Formula; Symmetry; Theory; Calculated band gap Eg [eV]
SrScP₂O₈; C2/m, No. 12; HSE; 2.02